r2SCAN+U gives Fe9 O16 Ti3 (space group Pnnm) a spin splitting between the valence band edges of 0.03 eV and a width of the fully spin-polarized energy window above the CBM of 0.49 eV. r²SCAN predicts that an interstitial He atom (He_i) in N3 O1 Ti8 (space group C2/m) (remark: in a cell of 12 atoms) has a binding energy Eb of one inserted He atom of -2.49 eV and a volume occupied by a single inserted He atom of 3.7 Å^3. r²SCAN predicts that Ba5 Ni1 (space group Cm) has a log-log slope of magnetic moment versus volume of 0.13 and a B of 10.6 GPa. r²SCAN predicts that pyrite-type NiS2 (space group Pa-3) has an E above hull of 0.0 meV/atom, a cohesive energy (E_coh) of 3.95 eV/atom and a mass density of 4.42 g/cm^3. Experiment gives it a density of 4.435 g/cm³ (vaesite, 298 K, X-ray cell volume). HSE predicts that C on Al's site next to C on O's site in alpha-Al2O3 (space group R-3c) (remark: the host may rearrange around C_Al–C_O(+7); C_Al–C_O(+7) may not be converged; C_Al–C_O(+5) may not be converged; the host may rearrange around C_Al–C_O(+5); a level of C_Al–C_O may be missing) has an ε(+5/+7) − Ev of 0.03 eV and an Ec − ε(+5/+7) of 8.07 eV. r2SCAN+rVV10 predicts that Br6 In1 Na1 Th1 (space group P-31c) has a bromine electric field gradient (Vzz) of 7.80 ×10²¹ V/m², a ηQ(Br) of 0.75, a Br quadrupolar coupling magnitude of 58.2 MHz and a highest ν_NQR(Br) of 31.7 MHz. r²SCAN predicts that the (111) half-Heusler ZrCoBi surface (spin polarization neglected) (remark: may be polar) has an E_surf of 1.69 J/m^2. r2SCAN+rVV10 with HSE06 band edges gives a Co-on-Cu substitution (Co_Cu) in ordered CuIn0.5Ga0.5TeSe (space group C2) (Wyckoff site 2b, x = 0, y = 0.27, z = 0.5) (remark: further charges may be stable) an ε(0/+1) − Ev of 0.45 eV and an Ec − ε(0/+1) of 0.53 eV. r2SCAN+rVV10 gives As3 Bi1 Ga4 (space group P-43m) an elastic modulus c11 of 101 GPa, an elastic modulus c12 of 45.9 GPa and an elastic modulus c44 of 49.8 GPa. r²SCAN gives Br6 Ir1 Zn1 (space group P-3) a ΔEf of -0.62 eV/atom. r²SCAN gives Ca1 La2 O6 Pt1 (space group P2_1/c) (remark: without LO-TO splitting) a maximum zone-center phonon frequency (no LO-TO splitting) of 644 1/cm. r²SCAN predicts that Ca3PdIn3Sn2 (space group P-62m) has a mean interband ε″ (800–2500 nm) of 28.